DFT-r2SCAN run on Y5P4S (I4/m) finished: unit cell volume (20 atoms) = 451.2 Å³
rev-vdW-DF2 run on Ga3SbO6F2 (P-31c, trigonal) finished: cell volume = 320.9 Å³, number of atoms in the cell = 24
DFT-PBEsol run on TaLaSi3 (P6_3/mmc, hexagonal) finished: unit cell volume = 188.9 Å³, number of formula units Z = 2
DFT-PBEsol run on TaCs2SBr5 (I4mm, tetragonal) finished: unit-cell volume (Z = 2) = 599.5 Å³